According to r²SCANh, Ga4NP2As (Pm, #6) has a volume per atom of 18.2 A^3/atom.

At the HSEsol level, B3 MgTe shows a formation energy from the elements of -1.01 eV/atom. Measurements on MgTe (wurtzite, P63mc) find a formation enthalpy of -209.2 kJ/mol (298 K).

According to r2SCAN meta-GGA, In2MgO4 (Imma, #74) has an average partial charge on magnesium by Bader partitioning of 1.76 e, an average partial charge on indium by Bader partitioning of 1.90 e and an average partial charge on oxygen by Bader partitioning of -1.39 e.

At the r2SCAN meta-GGA level, YBa2F7 (P2_1/c, #14) (temp. 300 K) shows a wavenumber below which vibrational modes carry 50% of the heat current of 38 1/cm and a wavenumber below which vibrational modes carry 90% of the heat current of 113 1/cm.

At the r²SCAN+rVV10 level, K3Cs3Te2Se4 (P-62m, #189) shows an E_hull of 45 meV atom⁻¹, a cohesive energy of 2.83 eV/atom, a mass per unit volume of 3.60 g/cm^3 and a formation enthalpy with spin-orbit coupling of -1.085 eV/atom.

At the r²SCAN+rVV10 level, non-crystalline lanthanum aluminum niobium oxide (La0.55Al0.25Nb0.2O1.7) (remark: a learned potential made the glass) shows a mass density ρ_m of 5.386 g/cm^3, an elastic modulus (E) of 88.668 GPa, a cation coordination number (mean) of 6.164, an average nearest-neighbor bond length of 2.282 angstrom and a ΔE_form of -3.472 eV/atom.

At the r2SCAN meta-GGA level, BeCu2GeS4 (I-42m, #121) shows an average on-site force constant of Cu of 77 N/m, an average on-site force constant of Be of 113 N/m, an average on-site force constant of Ge of 228 N/m and an average on-site force constant of S of 169 N/m.

At the r2SCAN meta-GGA level, the 99Ru Mössbauer spectrum of Ru2FeW (P4/mmm, #123) shows an isomer shift (IS) at the Ru site relative to Ru metal of 0.01 mm/s, a quadrupole coupling eQV_zz at the Ru site of 0.41 mm/s, an EFG tensor eigenvalue V_zz for Ru of 5.26 ×10²¹ V/m² and an electric field gradient asymmetry η at the ruthenium nucleus of 0.42.

According to r²SCAN+U+rVV10, VCs2I2Cl4 (Immm, #71) has a theoretical smallest direct gap of 0.59 eV and a theoretical fundamental gap including spin–orbit effects of 0.27 eV.

According to r²SCAN+U, NiCaF4 (C2/c, #15) has a ratio of bulk modulus to shear modulus of 2.19, a longitudinal sound velocity of 6.16 km s⁻¹, a speed of sound (transverse waves) of 3.29 km s⁻¹, a Debye sound velocity v_D of 3.67 km s⁻¹, a Debye temperature θ_D of 475 K and a lower limit of lattice thermal conductivity of 1.3 W/(m K).

According to r²SCAN+rVV10, B2TeO5 (C2/c) has an E_hull of 90 meV atom⁻¹, a cohesive energy of 5.62 eV/atom, a mass per unit volume of 3.65 g/cm^3 and a formation enthalpy with spin-orbit coupling of -1.938 eV/atom.

At the r2SCAN meta-GGA level, a Ba5GeBr4(121) slab (I4/m, #87) shows a surface energy γ of 0.38 J m⁻².